Computed values

Crystal & Method & Elastic constant C12 [GPa] & Elastic constant C44 [GPa] & Largest spin moment on one atom [μB] & Poisson's ratio (Hill average) & Longitudinal speed of sound in a polycrystal [km/s] & Transverse speed of sound in a polycrystal [km/s] \\
\hline
L12 Ni$_{3}$Au & DFT (PBEsol) & 176.8 & 110.8 & 0.529 & 0.331 & 4.959 & 2.493 \\